First-principles data

Hf2ZrTiN2 in Amm2 by DFT-PBEsol => cell volume V 173.8 Å³, number of atoms in the cell 12
α-tantalum by SCAN => cell volume V 35.24 Å³, number of atoms in the cell 2
triclinic Rb3Cr3Se2S4 in P1 by MACE-MPA-0 (machine-learned potential) => unit cell volume (Z = 1) 277.5 Å³
tetragonal ZrVMoGa4 in I-4m2 by PET-OMat-S (machine-learned potential) => cell volume 224.4 Å³, number of formula units Z 2
rhombohedral MnRuPtGa in R3m by SevenNet-l3i5 (machine-learned potential) => volume of the unit cell (hexagonal axes, 12 atoms) 172.2 Å³
cubic Cr4Ru8BeSn3 in Pm-3m by DFT-PBEsol (remark: not the ground state) => unit-cell volume 221.2 Å³, number of formula units Z 1
verbeekite (palladium diselenide) by DFT-HSE06 => conventional cell volume 254.6 Å³, number of formula units Z 4
monoclinic Bi2B3O6(BO3) in C2 by r2SCAN+rVV10 => unit cell volume 336.3 Å³, number of atoms in the cell 30
trigonal K2AgF3 in P-3m1 by DFT-r2SCAN => conventional cell volume 103.4 Å³, number of atoms in the cell 6
orthorhombic Pd2P in Cmc21 by DFT-HSE06 => unit cell volume 345.6 Å³, number of formula units Z 8
monoclinic Ta2WRu4Co in C2/m by DFT-PBEsol => unit cell volume (Z = 2) 227.9 Å³
tetragonal CoRhNi10 in I4/mmm by DFT-PBEsol => volume of the unit cell (24 atoms) 257.1 Å³, volume per atom 10.71 Å³
cubic Zn3PbSe4 in Pm-3m by DFT-r2SCAN => unit cell volume (Z = 1) 172.9 Å³
rocksalt hafnium nitride in Fm-3m by DFT-r2SCAN => cell volume V (Z = 4) 92.56 Å³
tetragonal Pt4Co4Ga in I4/mmm by MACE-MPA-0 (machine-learned potential) => conventional cell volume (18 atoms) 244.5 Å³
fluorite-type strontium chloride in Fm-3m by DFT-PBE => unit cell volume 348.8 Å³, number of formula units Z 4